{"formula": "cubic Cs2NaErCl6", "sg": "Fm-3m", "case": "Cs vacancy defect", "xc": "r²SCAN+rVV10 with HSE06 band edges", "remark": "further charges may be stable", "ZPL (e⁻ capture at q = 0) [eV]": 5.27, "Franck-Condon shift d_FC for capture of an electron by a center of charge 0 [eV]": 1.93, "avg. phonon energy (e⁻ capture at q = 0) [meV]": 25, "lower limit on the Huang–Rhys factor for electron capture by a center of charge 0": 75.8, "classical nonradiative multiphonon (NMP) barrier for electron capture in charge state 0 [eV]": 1.45, "photoluminescence peak energy for radiative recombination of a conduction-band electron with the defect in charge state 0 [eV]": 3.34}
{"formula": "monoclinic KCuVCl6", "sg": "C2", "xc": "r²SCAN+U+rVV10", "shortest Cu–Cl bond length [angstrom]": 2.29, "shortest V–Cl bond length [angstrom]": 2.30, "shortest K–Cl bond length [angstrom]": 3.06}
{"formula": "BaZnF4", "sg": "Cmc21", "xc": "r2SCAN", "elastic tensor component C44 [GPa]": 19.9, "elastic tensor component C55 [GPa]": 44.0, "elastic tensor component C66 [GPa]": 29.5}
{"formula": "monoclinic InIrO4", "sg": "P21/c", "xc": "r2SCAN", "elastic tensor component C11 [GPa]": 271, "elastic tensor component C12 [GPa]": 167, "elastic tensor component C13 [GPa]": 149, "elastic tensor component C22 [GPa]": 256, "elastic tensor component C23 [GPa]": 185, "elastic tensor component C33 [GPa]": 373}
{"formula": "tetragonal magnesium acetylide (MgC2)", "sg": "P42/mnm", "case": "Ru dopant on a Mg site, 1 in 16", "xc": "DD-PBE0", "calculated largest eigenvalue gap in the neighborhood of the Fermi level [eV]": 3.686, "calculated HOMO-LUMO energy gap ΔE_HL [eV]": 3.686}
{"formula": "monoclinic CaAgScS3", "sg": "P21/m", "case": "Zr dopant on a Sc site", "xc": "HSE06", "(+1/0) thermodynamic transition level above the valence band edge [eV]": 1.53, "(+1/0) thermodynamic transition level below the conduction band edge [eV]": 0.03}
{"formula": "BaAg3Zn", "sg": "P63/mmc", "xc": "r2SCAN", "average volume per atom [Å³/atom]": 24}
{"formula": "tetragonal V2AuGa", "sg": "P4/nmm", "xc": "r2SCAN", "average volume per atom [Å³/atom]": 15}
{"formula": "K4CaZn3F12", "sg": "Im-3m", "xc": "r2SCAN", "Zn-site field-gradient asymmetry parameter": 0.00, "Zn quadrupolar coupling constant C_Q (absolute value) [MHz]": 9.65, "frequency of the uppermost Zn NQR line [MHz]": 2.90}
{"formula": "orthorhombic Rh13Pt3", "sg": "Amm2", "xc": "PBEsol", "average volume per atom [Å³/atom]": 14}
{"formula": "Pb2NbO2(SeO3)2Cl", "sg": "P21", "xc": "PBE+D3", "remark": "D3 may have made this false", "a-axis lattice constant [angstrom]": 8.612, "b-axis lattice constant [angstrom]": 5.449, "unit cell dimension c [angstrom]": 10.783, "unit cell parameter beta [°]": 111.56}
{"formula": "As2S3O12", "sg": "P21/c", "xc": "r²SCAN+rVV10", "formation enthalpy [eV/atom]": -1.3}
{"formula": "MgRh2In", "sg": "R-3m", "xc": "r2SCAN", "average volume per atom [Å³/atom]": 16}
{"formula": "trigonal Rb3ScNb2O8", "sg": "P-3m1", "xc": "HSE06", "calculated lowest direct bandgap [eV]": 5.75}
{"formula": "monoclinic YWN3", "sg": "C2/m", "xc": "r2SCAN", "electron m* (∥ b) [mₑ]": 0.23, "c-axis electron effective mass [mₑ]": 0.59}
{"formula": "tetragonal Fe4CoRhSi2", "sg": "P-4m2", "xc": "r2SCAN", "3d-projected local density of states at the Fermi level per eV per iron atom": 0.47, "3d-projected local density of states at the Fermi level per eV per cobalt atom": 0.53, "4d-projected local density of states at the Fermi level per eV per rhodium atom": 0.49, "3p-projected local density of states at the Fermi level per eV per silicon atom": 0.19}
{"formula": "orthorhombic ZrSnSe4", "sg": "Imm2", "case": "2D sheet, 1 layer", "xc": "HSE06+BSE", "lowest direct exciton binding energy [eV]": 0.516}
{"formula": "Cu(001) on TaN(11−20) (ε-TaN structure)", "xc": "r²SCAN+rVV10", "interfacial work of separation [J/m2]": 2.08, "effective work of adhesion min(W_sep, 2γ_metal) [J/m2]": 2.08, "equilibrium contact angle [°]": 88, "equilibrium interfacial distance d_0 [angstrom]": 1.88}
{"formula": "cubic Ba2LuTcO6", "sg": "Fm-3m", "xc": "r2SCAN", "m(Tc) [Bohr magnetons]": 1.14, "m(O) [Bohr magnetons]": 0.03}
{"formula": "tetragonal La2AgAu4Si3", "sg": "P-4m2", "xc": "r2SCAN", "lanthanum electric field gradient (V_zz) [×10²¹ V/m²]": 3.55, "La-site field-gradient asymmetry parameter": 0.11, "La quadrupolar coupling constant C_Q (absolute value) [MHz]": 17.7, "frequency of the uppermost La NQR line [MHz]": 3.78, "silver electric field gradient (V_zz) [×10²¹ V/m²]": 6.80, "Ag-site field-gradient asymmetry parameter": 0.00}
{"formula": "triclinic ZnNi3B4O10", "sg": "P1", "xc": "r²SCAN+U", "mean net atomic charge of Zn from Bader analysis [e]": 1.42, "mean net atomic charge of Ni from Bader analysis [e]": 1.39, "mean net atomic charge of B from Bader analysis [e]": 2.42, "mean net atomic charge of O from Bader analysis [e]": -1.53}
{"formula": "tetragonal BaSr2SnN", "sg": "P4/mmm", "xc": "r²SCAN+rVV10", "magnetisation μ_0M [T]": 0.033, "spin polarisation at the Fermi level [%]": -18}
{"formula": "monoclinic BaCoTaO5", "sg": "C2/c", "xc": "r2SCAN", "remark": "doubtful", "calculated largest eigenvalue gap in the neighborhood of the Fermi level [eV]": 0.346}
{"formula": "enargite-type Cu3SbS4", "case": "n-type carriers", "xc": "r²SCAN + SOC", "remark": "The undoped crystal's own electrons and holes change the coefficient by 10 μV/K or more up to 10¹⁹ per cm³ at 300 K, up to 10²⁰ at 600 K and up to 10²¹ at 900 K, and the second set's often at heavier doping and lower temperature too. Those values hang on the gap, and on giving electrons and holes the same relaxation time. r2SCAN usually makes a gap too narrow. HSE06 gives these bands a gap of 0.49 eV", "thermopower at 900 K for a doping level of 1e+18 cm⁻³ [μV/K]": -7, "thermopower at 900 K for a doping level of 1e+19 cm⁻³ [μV/K]": -11, "thermopower at 900 K for a doping level of 1e+20 cm⁻³ [μV/K]": -45, "thermopower at 900 K for a doping level of 1e+21 cm⁻³ [μV/K]": -108}
{"formula": "triclinic AlAsSSe3", "sg": "P1", "case": "-0.8% uniaxial strain along [010]", "xc": "AM05", "calculated minimum direct band gap [eV]": 1.203}
{"formula": "NaPr(SeO4)2", "sg": "P-1", "case": "at 300 K", "xc": "r2SCAN", "median phonon group velocity (heat-carrying modes) [km s⁻¹]": 2.2}
{"formula": "triclinic SrAs2Se3S", "sg": "P1", "case": "P1 order with 59% unlike pairs", "xc": "MN15", "remark": "doubtful: it includes the strain energy of another functional's geometry", "E_rel (reference: P1 ordering, 54% unlike pairs) [meV per atom]": 33.71}
{"formula": "luzonite Ga3AlAs4", "sg": "P-43m", "case": "electrons", "xc": "r²SCAN + SOC", "thermopower at 300 K for a doping level of 1e+18 cm⁻³ [μV/K]": -218, "thermopower at 300 K for a doping level of 1e+19 cm⁻³ [μV/K]": -138, "thermopower at 300 K for a doping level of 1e+20 cm⁻³ [μV/K]": -64}
{"formula": "CuGaAl", "sg": "P4/nmm", "case": "(100) surface, 16.3 Å film", "xc": "r2SCAN", "mean nearest-neighbour (NN) spacing [angstrom]": 2.473, "separation of the film's two opposite outermost atomic planes [angstrom]": 14.30, "shortest interatomic distance [angstrom]": 2.465}
{"formula": "BaSrCu2S2F2", "sg": "P4mm", "xc": "vdW-DF2", "electron effective mass [mₑ]": 0.33}
{"formula": "tetragonal Rh2AgSi", "sg": "P4/mmm", "xc": "r2SCAN", "mean net atomic charge of Rh from Bader analysis [e]": -0.60, "mean net atomic charge of Ag from Bader analysis [e]": 0.03, "mean net atomic charge of Si from Bader analysis [e]": 1.18}
{"formula": "Ti2Nb6O11", "sg": "C2/m", "xc": "r²SCAN+U", "volumetric mass density [g cm⁻³]": 6.10}